Calculated properties

[PBEsol+DMFT at 600 K, paramagnetic] ZnNiRuO4 [Imma], double counting: following, bands: pbesol, kelvin: 600: calculated energy gap of the paramagnetic state from dynamical mean-field theory = 0.5 eV, maximum persistent local moment μ_loc (one Cartesian component, paramagnetic DMFT) = 1.85 Bohr magnetons, largest instantaneous local magnetic moment along one axis from DMFT = 2.07 Bohr magnetons
[PBEsol+DMFT at 600 K, paramagnetic] Cr2O5 [Pmmn], double counting: following, kelvin: 600: calculated energy gap of the paramagnetic state from dynamical mean-field theory = 0.0 eV, maximum persistent local moment μ_loc (one Cartesian component, paramagnetic DMFT) = 0.41 Bohr magnetons, largest instantaneous local magnetic moment along one axis from DMFT = 1.73 Bohr magnetons